Formula & Space group & Case & Method & Remark & Result \\
\hline
Br3 K2 Na1 & No. 139 & - & PBEsol & - & harmonic mean of the directional hole effective masses 1.315 mₑ; G$_{VRH}$ 8.89 GPa; VRH Young's modulus 22.63 GPa; c$_{11}$ 27.39 GPa; c$_{12}$ 16.30 GPa \\
LaYIn2O6 & P4/mmm & - & PBEsol & doubtful & harmonic mean of the directional hole effective masses 0.623 mₑ \\
Cl6 Li1 Na1 Sn2 & No. 146 & - & PBEsol & - & harmonic mean of the directional hole effective masses 1.641 mₑ; G$_{VRH}$ 4.91 GPa; VRH Young's modulus 13.40 GPa; c$_{11}$ 24.96 GPa; c$_{12}$ 18.06 GPa \\
CuZn2AlS4 & I-42m & - & optB88-vdW & - & harmonic mean of the directional hole effective masses 0.664 mₑ \\
Ga2 S1 Se2 & No. 109 & - & r²SCAN & - & harmonic mean of the directional hole effective masses 0.447 mₑ; median photon energy of the optical transitions 5.994 eV \\
As1 Br6 Cs1 Li2 & No. 148 & - & PBEsol & - & harmonic mean of the directional hole effective masses 2.120 mₑ; G$_{VRH}$ 6.93 GPa; VRH Young's modulus 17.74 GPa; c$_{11}$ 29.80 GPa; c$_{12}$ 8.88 GPa \\
Ca2 S3 Sr1 & No. 164 & - & OFR2 & - & harmonic mean of the directional hole effective masses 0.524 mₑ \\
Ag1 Au1 K2 Te2 & No. 12 & - & TASK & - & harmonic mean of the directional hole effective masses 0.880 mₑ \\
Ga1 Ge1 P1 & No. 156 & - & PBEsol & - & harmonic mean of the directional hole effective masses 0.126 mₑ; G$_{VRH}$ 51.50 GPa; VRH Young's modulus 126.5 GPa; c$_{11}$ 153.7 GPa; c$_{12}$ 43.49 GPa \\
Bi6 S2 Te7 & No. 12 & - & r²SCAN+D3(BJ) & - & harmonic mean of the directional hole effective masses 0.269 mₑ \\
Li1 Na1 O4 Si1 Sr1 & No. 82 & - & optB88-vdW & - & harmonic mean of the directional hole effective masses 5.856 mₑ; Γ-point frequency of the computational cell's topmost phonon branch 844.4 cm-1; energy of mixing ΔE$_{mix}$ (reference states: Li$_{2}$SrSiO$_{4}$ and Na$_{2}$SrSiO$_{4}$, both in space group I-42m) -14.74 meV per atom \\
ordered W$_{0.5}$Mo$_{0.5}$O$_{3}$ & No. 160 & -1.5% isotropic strain within the (0001) plane & vdW-DF-C09 & - & harmonic mean of the directional hole effective masses 1.530 mₑ \\
Bi1 Li1 O8 W2 & No. 82 & - & LDA & - & harmonic mean of the directional hole effective masses 1.681 mₑ \\
C$_{6}$H$_{22}$Br$_{4}$N$_{2}$Sn & No. 2 & under 1 GPa & r²SCAN+D3(BJ) & - & harmonic mean of the directional hole effective masses 2.526 mₑ \\
B7 N1 P6 & No. 119 & -1.5% isotropic strain within the (001) plane & PBEsol & - & harmonic mean of the directional hole effective masses 0.304 mₑ; energy difference ΔE with respect to the unstrained lattice 6.453 meV per atom; mean in-plane stress (negative in compression) -6.455 GPa \\
C1 N1 Na1 O1 & No. 148 & - & rev-vdW-DF2 & doubtful & harmonic mean of the directional hole effective masses 7.914 mₑ \\